DFT results

crystal	space group	system	theory	remark	result	lab value
zinc-blende BP	F-43m	-	LDA	-	harmonic average of the effective mass of holes over crystal directions 0.284 m_0	-
ZrO2	P42/nmc	-	PBE	doubtful	harmonic average of the effective mass of holes over crystal directions 1.478 m_0	-
3C-SiC	F-43m	-1.6% uniaxial strain along [110]	r2SCAN	-	harmonic average of the effective mass of holes over crystal directions 0.486 m_0; E_strain 4.068 meV atom⁻¹; uniaxial tensile stress (negative in compression) -8.098 GPa	unstrained SiC (3C, F-43m): hole mass 0.45 m_e
wurtzite BeTe	P63mc, no. 186	-	r2SCAN	-	harmonic average of the effective mass of holes over crystal directions 0.360 m_0	-